Task: estimate the SevenNet-0 (machine-learned potential) result for Sr$_2$ZrPbO$_6$ (Pm, No. 6).
Answer: unit cell volume (10 atoms) 195.8 Å³

Task: estimate the DFT (r2SCAN) result for CaFe$_2$Se$_4$ (I422, No. 97).
Answer: unit cell volume 342.7 Å³, number of formula units Z 2 and volume per atom 24.48 Å³